Simulation summary

crystal  symmetry  functional  remark  result
Ni$_{2}$Al$_{3}$  Immm, no. 71  DFT (PBEsol)  -  volume of the unit cell (Z = 2) 130.3 Å³
NiFe$_{5}$Cr  R3m, no. 160  DFT (PBEsol)  -  volume of the unit cell (hexagonal axes) 217.1 Å³; number of atoms in the cell 21
Ca2SnO4  Pbam  r2SCAN+rVV10  -  volume of the unit cell (Z = 2) 180.5 Å³; volume per atom 12.89 Å³
Ga$_{4}$CdSb$_{4}$Te  Cm, no. 8  HSE06 hybrid DFT  -  volume of the unit cell (20 atoms) 600.8 Å³
Hf$_{2}$NP  R$\bar{3}$m, no. 166  rev-vdW-DF2  -  volume of the unit cell (hexagonal axes, 12 atoms) 173.9 Å³
ZnTi$_{2}$GeS$_{6}$  Pna2$_{1}$  r2SCAN+rVV10  -  volume of the unit cell 775.2 Å³; number of atoms in the cell 40
SnFe$_{2}$CaO$_{6}$  R3, no. 146  r2SCAN+U  -  volume of the unit cell (hexagonal axes) 345.3 Å³; number of formula units Z 3
ZrMnLiS$_{4}$  Imma, no. 74  r2SCAN meta-GGA  -  volume of the unit cell (Z = 4) 563.0 Å³
CdTmCsTe$_{3}$  Cmcm, no. 63  rev-vdW-DF2  -  volume of the unit cell 869.8 Å³; number of atoms in the cell 24
CoIr$_{2}$Fe  P4/mmm, no. 123  r2SCAN+rVV10  doubtful  volume of the unit cell 51.92 Å³; number of atoms in the cell 4
Zn$_{2}$AgNiSr  Cmcm, no. 63  r2SCAN meta-GGA  -  volume of the unit cell (20 atoms) 393.3 Å³; volume per atom 19.66 Å³
CoRu$_{2}$Mo  Pmm2, no. 25  DFT (PBEsol)  -  volume of the unit cell (Z = 2) 103.7 Å³; volume per atom 12.96 Å³
HgCd$_{2}$O$_{3}$  R$\bar{3}$m, no. 166  HSE06 hybrid DFT  -  volume of the unit cell (hexagonal axes) 273.4 Å³; number of atoms in the cell 18; volume per atom 15.19 Å³
Co$_{2}$TaZr$_{2}$Si$_{3}$  Cmc2$_{1}$, no. 36  DFT (PBEsol)  -  volume of the unit cell 465.7 Å³; number of formula units Z 4
MgCsI$_{3}$  P6$_{3}$/mmc, no. 194  r2SCAN meta-GGA  -  volume of the unit cell 420.5 Å³; number of atoms in the cell 10
B33 NiTi  -  r2SCAN meta-GGA  -  volume of the unit cell 108.4 Å³; number of formula units Z 4
SrCdNBr  R-3m  DFT (PBEsol)  -  volume of the unit cell (hexagonal axes, 24 atoms) 491.3 Å³
CoIrSi$_{2}$  P2$_{1}$, no. 4  PET-OMat-S (machine-learned potential)  -  volume of the unit cell (Z = 2) 98.54 Å³
β-Sn$_{3}$N$_{4}$  -  PBE+D3(BJ)  -  volume of the unit cell (Z = 2) 240.8 Å³; volume per atom 17.20 Å³
ZrSeTe  P3m1, no. 156  rev-vdW-DF2  -  volume of the unit cell 82.79 Å³; number of atoms in the cell 3
Zr$_{2}$Mg$_{3}$  R$\bar{3}$m, no. 166  SevenNet-l3i5 (machine-learned potential)  -  volume of the unit cell (hexagonal axes, Z = 3) 353.1 Å³
LiAg$_{5}$  Pmmm, no. 47  r2SCAN meta-GGA  -  volume of the unit cell 101.3 Å³; number of formula units Z 1; volume per atom 16.88 Å³
PtIr$_{3}$  I4/mmm, no. 139  r2SCAN meta-GGA  -  volume of the unit cell (8 atoms) 115.6 Å³; volume per atom 14.45 Å³
InZn$_{2}$AgO$_{4}$  I$\bar{4}$2m, no. 121  HSE06 hybrid DFT  -  volume of the unit cell (Z = 2) 222.3 Å³
Al$_{2}$Ga$_{2}$NP$_{3}$  Cm, no. 8  PET-OMat-S (machine-learned potential)  -  volume of the unit cell 286.0 Å³; number of atoms in the cell 16
InCuAuZr  F$\bar{4}$3m, no. 216  PET-MAD-S 1.6 (machine-learned potential)  -  volume of the unit cell 288.2 Å³; number of atoms in the cell 16; volume per atom 18.02 Å³
V$_{4}$HfSe$_{10}$  P$\bar{3}$m1, no. 164  r2SCAN+rVV10  -  volume of the unit cell (15 atoms) 319.7 Å³; volume per atom 21.31 Å³
L12 CuAu$_{3}$  -  r2SCAN meta-GGA  -  volume of the unit cell (4 atoms) 64.49 Å³
AlZnPt$_{3}$Ca  P2/m, no. 10  DFT (PBEsol)  -  volume of the unit cell (Z = 1) 103.7 Å³
SnCu$_{2}$O$_{2}$Te  Imm2, no. 44  r2SCAN meta-GGA  -  volume of the unit cell 206.1 Å³; number of atoms in the cell 12
Bi$_{2}$Cu$_{3}$Co$_{3}$  Amm2, no. 38  DFT (PBEsol)  -  volume of the unit cell 235.7 Å³; number of formula units Z 2
GaGeSb  P$\bar{3}$m1, no. 164  r2SCAN+rVV10  -  volume of the unit cell (6 atoms) 159.8 Å³